DFT results

Ge(001) contacted by Cr<sub>3</sub>Ge by r2SCAN with HSE06 band edges => electron barrier 0.523 eV, hole barrier 0.130 eV
NbB2 on InP(001) by r2SCAN with HSE06 band edges (remark: this method failed a lab check: a barrier's change between two contacts on one III–V crystal; this method failed a lab check: a barrier's change between two nitrides or other such compounds on Si or Ge) => electron barrier 0.24 eV, hole barrier 1.10 eV
amorphous BO<sub>0.91</sub>N<sub>0.39</sub>/4H-SiC interface by r2SCAN with hybrid band edges (remark: a learned potential made the glass; this method failed a lab check: barrier for electrons) => electron barrier 3.73 eV
TiIr3 on CdTe(110) by r2SCAN with HSE06 band edges (remark: this method failed its lab check) => electron barrier 0.18 eV, hole barrier 1.06 eV
InP(001) contacted by MoIr by r2SCAN with HSE06 band edges (remark: this method failed its lab check) => electron barrier 0.43 eV, hole barrier 0.91 eV
MoSi2 on CdS(0001) by r2SCAN with HSE06 band edges (remark: this method failed a lab check: a barrier's change between two contacts on one III–V crystal; this method failed a lab check: a barrier's change between two nitrides or other such compounds on Si or Ge) => electron barrier -0.331 eV, hole barrier 2.49 eV
CoPt(100)/Sc<sub>2</sub>S<sub>3</sub>(001) by r2SCAN+rVV10 with HSE06 band edges (remark: this method failed a lab check: a barrier's change between two metals on one substrate) => electron barrier 0.48 eV, hole barrier 1.45 eV
scheelite-type BaWO<sub>4</sub>(101)–Co(0001) interface by r2SCAN+rVV10 with HSE06 band edges => electron barrier 2.45 eV
Fm-3m Ag(110) on F-43m GaN(110), fit 2 by r2SCAN+rVV10 with HSE06 band edges (remark: this method failed a lab check: a barrier's change between two metals on one substrate) => electron barrier 1.07 eV, hole barrier 1.94 eV; vs experiment: Ag on GaN: Schottky barrier for electrons = 0.95 eV ((01-10) face, n-type, UHV cleaved, secondary electron threshold)
CuAl(11-2)/RbYS<sub>2</sub>(10-14) by r2SCAN+rVV10 with HSE06 band edges (remark: this method failed a lab check: a barrier's change between two metals on one substrate) => electron barrier 0.771 eV, hole barrier 2.45 eV
ZnO(0001) contacted by RhSn<sub>2</sub> by r2SCAN with HSE06 band edges (remark: this method failed its lab check) => electron barrier -0.23 eV, hole barrier 2.73 eV
Cd<sub>2</sub>SeTe(001) contacted by Tb by r2SCAN with HSE06 band edges (remark: this method failed a lab check: a barrier's change between two contacts on one III–V crystal; this method failed a lab check: a barrier's change between two nitrides or other such compounds on Si or Ge; 4f levels left out) => electron barrier -0.154 eV, hole barrier 1.25 eV
Hf5Si3 on diamond(111) by r2SCAN with HSE06 band edges (remark: this method failed its lab check) => electron barrier 4.14 eV, hole barrier 1.16 eV
β-Ga<sub>2</sub>O<sub>3</sub>(100) contacted by GdSi by r2SCAN with HSE06 band edges (remark: this method failed its lab check; 4f levels left out) => electron barrier 0.01 eV, hole barrier 4.18 eV
Al(110)/CeO<sub>2</sub>(110), fit 3 by r2SCAN+rVV10 with HSE06 band edges (remark: this method failed a lab check: a barrier's change between two metals on one substrate) => electron barrier 0.712 eV, hole barrier 2.77 eV; vs experiment: Al on CeO2: Schottky barrier for electrons = 0.62 eV (film, from 400-500 K data, MOS capacitor on p-Si, Schottky emission J-E)
P63/mmc Hf2S(0001) on F-43m VFeSb(110) by r2SCAN+rVV10 with HSE06 band edges (remark: this method failed a lab check: a barrier's change between two metals on one substrate) => electron barrier 0.682 eV, hole barrier 0.763 eV